Simulation summary

PET-OMAD-S (machine-learned potential) predicts that Cs2KInBr4 (P2/m, monoclinic) (6 GPa) has a cell volume per atom of 31.4 Å^3/atom. DFT-r2SCAN gives Pd7B3 (P6_3mc, hexagonal) a cell volume per atom of 12.3 Å^3/atom. r2SCAN+U gives Sr2TaVO6 (I4/mmm) a cell volume per atom of 12.5 Å^3/atom. DFT-r2SCAN gives Rb3TcO3 (Cmcm) a cell volume per atom of 23.1 Å^3/atom. DFT-r2SCAN gives CaAgF3 (R3c, rhombohedral) a cell volume per atom of 15.5 Å^3/atom. DFT (LDA) gives Mo2RuNi (Cmmm, orthorhombic) a cell volume per atom of 13.4 Å^3/atom. DFT-HSE06 predicts that HgBeSe2 (I-42d, tetragonal) has a cell volume per atom of 22.3 Å^3/atom. HISS predicts that Li2HfZnIn2 (I4mm, tetragonal) has a cell volume per atom of 18.1 Å^3/atom.